r2SCAN+rVV10 with HSE06 band edges predicts that 1L-MoTeS/1L-W<sub>0.75</sub>Mo<sub>0.25</sub>Te<sub>2</sub> (remark: unreliable, as it has next to no gap; this method failed a lab check: barrier for holes) has a band offset VBM(Mo<sub>0.25</sub>W<sub>0.75</sub>Te<sub>2</sub>) − VBM(MoTeS) of 1.25 eV.

r2SCAN+rVV10 with HSE06 band edges predicts that 1L-CdI<sub>2</sub>/1L-MoSSe (remark: this method failed a lab check: barrier for holes) has a band offset VBM(MoSSe) − VBM(CdI<sub>2</sub>) of 1.094 eV.

r2SCAN+rVV10 with HSE06 band edges predicts that 1L-MgI<sub>2</sub>/1L-W<sub>0.5</sub>Mo<sub>0.5</sub>S<sub>2</sub> (remark: this method failed a lab check: barrier for holes) has a band offset VBM(Mo<sub>0.5</sub>W<sub>0.5</sub>S<sub>2</sub>) − VBM(MgI<sub>2</sub>) of 0.695 eV.

r2SCAN+rVV10 with HSE06 band edges gives 1L-W<sub>0.25</sub>Mo<sub>0.75</sub>Se<sub>2</sub>/1L-WSeS (remark: this method failed a lab check: barrier for holes) a band offset VBM(WSeS) − VBM(Mo<sub>0.75</sub>W<sub>0.25</sub>Se<sub>2</sub>) of -0.357 eV.

r2SCAN+rVV10 with HSE06 band edges predicts that MoTeS on Bi2Te2S (remark: this method failed a lab check: barrier for holes) has a band offset VBM(Bi<sub>2</sub>Te<sub>2</sub>S) − VBM(MoTeS) of 0.537 eV.

r2SCAN+rVV10 with HSE06 band edges predicts that 1L-HfSeS/1L-WSe<sub>2</sub> (remark: this method failed a lab check: barrier for holes) has a band offset VBM(WSe<sub>2</sub>) − VBM(HfSeS) of 0.886 eV.

r2SCAN+rVV10 with HSE06 band edges gives 1L-PtSe<sub>2</sub>/1L-ZrNI (remark: this method failed a lab check: barrier for holes) a band offset VBM(ZrNI) − VBM(PtSe<sub>2</sub>) of 0.404 eV.

r2SCAN+rVV10 with HSE06 band edges gives 1L-PtSeS/1L-HfSeS (remark: this method failed a lab check: barrier for holes) a band offset VBM(HfSeS) − VBM(PtSeS) of 0.571 eV.

r2SCAN+rVV10 with HSE06 band edges gives 1L-PtSeTe/1L-GaS (remark: this method failed a lab check: barrier for holes) a band offset VBM(GaS) − VBM(PtSeTe) of -2.00 eV.

r2SCAN+rVV10 with HSE06 band edges predicts that SbI3 on GeBi2Te4 (remark: this method failed a lab check: barrier for holes) has a band offset VBM(GeBi<sub>2</sub>Te<sub>4</sub>) − VBM(SbI<sub>3</sub>) of 1.085 eV.

r2SCAN+rVV10 with HSE06 band edges gives ZrS3 on HfNBr (remark: this method failed a lab check: barrier for holes) a band offset VBM(HfNBr) − VBM(ZrS<sub>3</sub>) of -0.366 eV.

r2SCAN+rVV10 with HSE06 band edges predicts that 1L-SnO/1L-InSe (remark: this method failed a lab check: barrier for holes) has a band offset VBM(InSe) − VBM(SnO) of -0.302 eV.

r2SCAN+rVV10 with HSE06 band edges predicts that 1L-SnSb<sub>2</sub>Te<sub>4</sub>/1L-Sb<sub>2</sub>Te<sub>3</sub> (remark: this method failed a lab check: barrier for holes) has a band offset VBM(Sb<sub>2</sub>Te<sub>3</sub>) − VBM(SnSb<sub>2</sub>Te<sub>4</sub>) of -0.155 eV.

r2SCAN+rVV10 with HSE06 band edges gives 1L-WTeSe/1L-MgAl<sub>2</sub>Se<sub>4</sub> (remark: this method failed a lab check: barrier for holes) a band offset VBM(MgAl<sub>2</sub>Se<sub>4</sub>) − VBM(WTeSe) of 0.011 eV.

r2SCAN+rVV10 with HSE06 band edges predicts that 1L-InSe/1L-GaSe (remark: this method failed a lab check: barrier for holes) has a band offset VBM(GaSe) − VBM(InSe) of 0.106 eV.

r2SCAN+rVV10 with HSE06 band edges gives 1L-WSe<sub>2</sub>/1L-TiNBr (remark: unreliable, as it has next to no gap; this method failed a lab check: barrier for holes) a band offset VBM(TiNBr) − VBM(WSe<sub>2</sub>) of -1.635 eV.